Calculated properties

[MACE-MPA-0 (machine-learned potential)] Cu2ZnGeTe4 (No. 39): unit cell volume (32 atoms) = 908.6 Å³
[r2SCAN] RhPdNi2Ge2 (P4mm): cell volume = 78.99 Å³, number of formula units Z = 1
[PET-OMat-S (machine-learned potential)] AgCu2PTe4 (No. 1): cell volume = 439.6 Å³, number of atoms in the cell = 16
[PET-MAD-S 1.6 (machine-learned potential)] YIn4N5 (No. 87): unit cell volume = 260.4 Å³, number of atoms in the cell = 20
[r2SCAN] Y3SbO3 (No. 62): unit cell volume (56 atoms) = 1039 Å³
[HSE06+D3(BJ)] InSiTe2S (No. 5): unit cell volume = 528.8 Å³, number of atoms in the cell = 20, volume per atom = 26.44 Å³
[PBE+D3(BJ)] Ga4Se3S (No. 156): unit cell volume = 191.7 Å³, number of formula units Z = 1
[r2SCAN+rVV10] α-VIr: unit cell volume (8 atoms) = 107.7 Å³, volume per atom = 13.46 Å³
[LDA] VWN (Cm): unit cell volume (Z = 6) = 198.8 Å³
[MACE-MPA-0 (machine-learned potential)] MnPtRhPd6 (Cm) (remark: not the ground state): unit cell volume (18 atoms) = 273.2 Å³, volume per atom = 15.18 Å³
[PET-MAD-S 1.6 (machine-learned potential)] ordered Mg0.4Cd0.2Hg0.4Te (No. 119): cell volume V = 694.7 Å³, number of atoms in the cell = 20
[r2SCAN] Cs2CrBr6 (No. 225): unit-cell volume (Z = 4) = 1234 Å³, volume per atom = 34.26 Å³
[r2SCAN] Si4SSe7 (No. 5): unit-cell volume = 623.0 Å³, number of formula units Z = 2
[PBEsol] Fe3PtNi2 (No. 51): cell volume (12 atoms) = 140.3 Å³
[r2SCAN+U] Ra2Ce2O5 (No. 55): cell volume V (18 atoms) = 368.5 Å³
[revPBE+D3] barium manganese arsenide (BaMn2As2) (No. 139): unit cell volume (10 atoms) = 211.8 Å³, volume per atom = 21.18 Å³
[r2SCAN] LaAu2Sn (No. 194): cell volume V = 193.3 Å³, number of formula units Z = 2
[PBEsol] Fe2S3N (Pm): cell volume V = 69.39 Å³, number of formula units Z = 1
[SevenNet-l3i5 (machine-learned potential)] BaLa3S4 (Cmmm): unit-cell volume (Z = 2) = 432.4 Å³
[r2SCAN+D4] Ca4Al6WO16 (No. 217): cell volume = 813.8 Å³, number of formula units Z = 2
[PBEsol] Ga6N2PAs3 (No. 156): unit cell volume = 219.2 Å³, number of atoms in the cell = 12
[PBEsol] MnFe2 (Cmcm): unit cell volume = 119.5 Å³, number of formula units Z = 4
[r2SCAN] TaVMoCu (No. 216): volume of the conventional unit cell (Z = 4) = 238.4 Å³
[r2SCAN+U+rVV10] KSrCoCl5 (No. 15): unit-cell volume (32 atoms) = 969.9 Å³